We ran r²SCAN on LiBaBr3 (space group Ama2) and found that its net magnetic moment μ is 0.00 μB per atom.

When LuSbF₆ (space group P2₁/m, #11) is calculated with PBE, the calculated min. direct gap is 4.91 eV.